Calculated properties

According to r²SCAN+rVV10, Nb₅Se₄(110) (I4/m) on top of indium oxide (110) (Ia3̄) (remark: this method failed a lab check: work of separation) has a work of separation of 1.24 J/m².

According to r²SCAN+rVV10, tantalum arsenide (001) (I4₁md) on top of Bi₂OS₂(001) (P4/nmm) (remark: this method failed a lab check: work of separation) has a work of separation of 0.81 J/m².

At the r²SCAN+rVV10 level, Sr₃SiO(001) (Pnma) on top of boron arsenide (110) (F4̄3m) shows a work of separation of 1.04 J/m² and a shortest film–substrate distance of 3.02 Å.

At the r²SCAN+rVV10 level, Cd(0001) on Al-ended V2AlC(0001) (211 MAX structure) shows a work of separation of 1.36 J/m², an adhesion work (no more than twice the surface energy of the metal) of 0.92 J/m², a Young–Dupré contact angle of 0 ° and an interfacial distance of 2.86 Å.

According to r²SCAN+rVV10, boron phosphide (110) (F4̄3m) on top of SrMg₂As₂(0001) (P3̄m1), lattice match 2 has a work of separation of 0.521 J/m², a shortest film–substrate distance of 2.73 Å and an interface dipole Δ of 0.872 eV.

At the r²SCAN+rVV10 level, P21/c As2S3(010) on P42/mnm MnF2(100) shows a work of separation of 0.276 J/m², a shortest film–substrate distance of 2.80 Å and an interface dipole Δ of -0.504 eV.

According to r²SCAN+rVV10, polar orthorhombic hafnia-structured zirconia(100) with a tungsten(110) overlayer (remark: this method failed a lab check: a work of adhesion's change between two substrates) has a work of separation of 2.20 J/m², an adhesion work (no more than twice the surface energy of the metal) of 2.20 J/m² and a Young–Dupré contact angle of 116 °.

At the r²SCAN+rVV10 level, sodium(110) (Im3̄m) on top of NbPd₃(101) (I4/mmm), lattice match 4 shows a work of separation of 1.82 J/m², a shortest film–substrate distance of 2.78 Å and a Φ(film) − Φ(substrate) of -1.68 eV.

According to r²SCAN+rVV10, potassium auride oxide (110) (Pm3̄m) on top of RbLaS₂(101̄4) (R3̄m) has a work of separation of 0.72 J/m², a shortest film–substrate distance of 2.15 Å and an interface dipole Δ of -3.36 eV.

According to r²SCAN+rVV10, P4/mmm MnIr(112) on Fm-3m Pd(110) has a work of separation of 5.31 J/m², a shortest film–substrate distance of 2.61 Å and a Φ(film) − Φ(substrate) of -0.57 eV.

At the r²SCAN+rVV10 level, potassium iodide (100) (Fm3̄m) on top of GeAsSe(001) (Pnna) shows a work of separation of 0.21 J/m², a shortest film–substrate distance of 3.77 Å and an interface dipole Δ of -0.13 eV.

At the r²SCAN+rVV10 level, silver(111) (Fm3̄m) on top of GST(0001) (P3̄m1), lattice match 2 (remark: this method failed a lab check: work of separation) shows a work of separation of 0.803 J/m².

According to r²SCAN+rVV10, Pm-3m LaCd(111) on Fm-3m Pd(111) has a work of separation of 3.75 J/m², a shortest film–substrate distance of 2.64 Å and a Φ(film) − Φ(substrate) of -2.85 eV.

At the r²SCAN+rVV10 level, cobalt monoboride (001) (Pnma) on top of zirconia(100) (Pca2₁) (remark: this method failed a lab check: work of separation) shows a work of separation of 1.75 J/m².

At the r²SCAN+rVV10 level, PrPt₂(111) (Fd3̄m) on top of BaMg₂Sb₂(101̄1) (P3̄m1), lattice match 2 (remark: this method failed a lab check: work of separation) shows a work of separation of 1.64 J/m².

According to r²SCAN+rVV10, I4/mcm Hf2Ge(101) on I4/mcm Hf2Si(101) has a work of separation of 4.92 J/m², a shortest film–substrate distance of 2.61 Å and a Φ(film) − Φ(substrate) of 0.0584 eV.

According to r²SCAN+rVV10, P-421c Pd4Se(100) on Immm CsO(011) (remark: this method failed a lab check: work of separation) has a work of separation of 0.73 J/m².

According to r²SCAN+rVV10, vanadium monoboride (101) with a scandium(0001) overlayer has a work of separation of 3.86 J/m², an adhesion work (no more than twice the surface energy of the metal) of 3.00 J/m², a Young–Dupré contact angle of 0 ° and an interfacial distance of 1.81 Å.

At the r²SCAN+rVV10 level, rhodium(100) (Fm3̄m) on top of Bi₁₂GeO₂₀(100) (I23) (remark: this method failed a lab check: work of separation) shows a work of separation of 1.69 J/m².

According to r²SCAN+rVV10, Ca₄Bi₂O(001) (I4/mmm) on top of strontium telluride (100) (Fm3̄m) has a work of separation of 0.950 J/m², a shortest film–substrate distance of 3.13 Å and an interface dipole Δ of 0.302 eV.

According to r²SCAN+rVV10, tantalum disulfide (0001) (P6₃/mmc) on top of hafnium(0001) (P6₃/mmc), lattice match 2 has a work of separation of 4.80 J/m², a shortest film–substrate distance of 2.58 Å and a Φ(film) − Φ(substrate) of 1.40 eV.

According to r²SCAN+rVV10, R-3m Bi2Se3(0001) on Pnma Bi2S3(100) has a work of separation of 0.250 J/m², a shortest film–substrate distance of 3.23 Å and an interface dipole Δ of -0.00818 eV.

According to r²SCAN+rVV10, barium stannate (100) (Pm3̄m) on top of uranium trioxide (100) (Pm3̄m) has a work of separation of 1.40 J/m², a shortest film–substrate distance of 2.20 Å and an interface dipole Δ of -3.40 eV.

According to r²SCAN+rVV10, BaAg₅(112̄1) (P6/mmm) on top of AlGaN₂(100) (Pmc2₁) [wurtzite (11-20)] (remark: this method failed a lab check: work of separation) has a work of separation of 1.32 J/m².